DFT results

formula, symmetry, case, functional, binding energy of one added N atom [eV], volume that one added N atom takes up [Å³], change of the cell's net moment with one N atom added [μB]
Y2Zr2N3, "C2/m, #12", N(i), DFT (r2SCAN), 3.42, -4.9, 0.00